{"formula": "GaGe2Sb", "sg": "I-42d, No. 122", "xc": "HSE06 with spin-orbit coupling", "excess of the least direct gap over the band gap by HSE06 with spin-orbit coupling [eV]": 0.00, "narrowing of HSE06's band gap by spin-orbit coupling [eV]": 0.14}